First-principles data

With DFT-r2SCAN, we obtain for orthorhombic LiRuGe in Cmcm a magnetic moment of 0.0 μB per atom.
With DFT-r2SCAN, we obtain for orthorhombic RbKIn2PbSn in Imm2 a frequency of the highest optical mode at Γ in the computed cell of 138.2 cm-1 and an E<sub>mix</sub> (ref. Rb<sub>2</sub>In<sub>2</sub>PbSn and K<sub>2</sub>In<sub>2</sub>PbSn, both P4mm) of 1.666 meV per atom.